{"compound": "half-Heusler TiNiGe", "method": "r2SCAN", "electron–LO-phonon coupling constant α_e": 0.234, "binding energy of the electron polaron [meV]": 9.5, "polaron effective mass m*_p (electron) [m0]": 1.0, "Frohlich coupling strength for holes": 0.277, "h⁺ polaron binding energy [meV]": 11}
{"compound": "SrZn11", "space_group": "I41/amd", "method": "r2SCAN", "B_0 [GPa]": 82}